| Compound | Symmetry | Functional | Remark | Highest-frequency Γ mode without LO–TO splitting [1/cm] |
|---|---|---|---|---|
| CuLi2BN2 | P42/mnm, #136 | HSE06 hybrid DFT | without LO-TO splitting | 1749 |
| RuCoSi2 | P4/mmm | DFT (PBEsol) | without LO-TO splitting | 468 |